| Crystal | Symmetry | Theory | Remark | Result |
|---|---|---|---|---|
| Zn2VO4 | Imma | PBE+U | - | volume of the conventional unit cell (Z = 4) 310.8 Å³ |
| Al3As2Sb | P3m1 | GGA-PBEsol | doubtful | volume of the conventional unit cell 149.9 Å³; number of formula units Z 1 |